DFT results

r2SCAN run on Cu3GeSe4 (space group I-42m) finished: compression modulus = 72 GPa
r²SCAN+U run on NaTlNiF₆ (space group P-31c) finished: √⟨u²⟩ per Cartesian component for Na at 0 K = 0.066 Å, √⟨u²⟩ per Cartesian component for Tl at 0 K = 0.037 Å, √⟨u²⟩ per Cartesian component for Ni at 0 K = 0.044 Å, √⟨u²⟩ per Cartesian component for F at 0 K = 0.066 Å
r2SCAN run on Li₂MgHgF₈ (space group Cmmm) finished: E_hull = 71 meV/atom, energy of cohesion = 3.42 eV atom⁻¹, mass per unit volume = 4.69 g/cm³, E_form (SOC) = -2.399 eV atom⁻¹
r²SCAN with HSE06 band edges run on Ca₄AsPO (space group I4mm), lanthanum on the calcium site (LaCa), site 2a at 0 0 0.35, in the growth that favours it most finished: formation energy in the +1 charge state with the Fermi level at the valence band maximum = -1.30 eV, formation energy in the 0 charge state with the Fermi level at the valence band maximum = 0.72 eV
r2SCAN run on Y2Pd5Au (space group I4/mmm) finished: elastic constant C11 = 231 GPa, elastic constant C12 = 79.4 GPa, elastic constant C13 = 105 GPa, elastic constant C33 = 206 GPa, elastic constant C44 = 73.3 GPa, elastic constant C66 = 52.1 GPa
HSE06 run on a-AlNO (atomic ratio Al:N:O = 42.9:14.3:42.9), fluorine on the oxygen site (FO) (remark: this method failed its lab check in oxides; a learned potential made the glass; the carrier often lies away from the defect) finished: standard deviation over sites of the +1/-1 transition level above the valence band edge = 0.20 eV
r2SCAN run on Sc₄Te₃(321) surface (space group I-43d) finished: specific surface energy = 0.87 J m⁻²
HISS run on Ca₂MgRh₂ (space group C2/m) finished: density of electronic states g(E) within roughly 0.4 eV on either side of the Fermi level = 0.281 states/eV per atom
r2SCAN run on TlPrMo₂O₈ (space group P4/nnc) finished: max. phonon frequency = 937 cm-1, average phonon frequency = 345 cm-1, Θ_D from the first moment of the phonon DOS = 662 K, maximum phonon gap = 389 cm-1, vibrational energy at 0 K = 64.2 meV/atom, isochoric specific heat capacity (298 K) = 0.346 J/(g K)
r²SCAN+U run on Na2Mn2CrO6 (space group C2) finished: width of the fully spin-polarized energy window below the VBM = 0.44 eV, CBM offset between the two spin channels = 0.17 eV
HSE06 run on Ga₇P₂As₃Sb₂ (space group R3m) finished: calculated bandgap energy = 0.33 eV
r²SCAN+rVV10 run on RbTaOBr₂Cl₂ (space group C2) finished: occupation n_4p per Rb atom = 6.0, VBM-referenced center of mass of the occupied Rb 4p partial DOS = -9.14 eV, occupation n_5d per Ta atom = 2.7, VBM-referenced center of mass of the occupied Ta 5d partial DOS = -3.32 eV, occupation n_2p per O atom = 4.8, VBM-referenced center of mass of the occupied O 2p partial DOS = -3.08 eV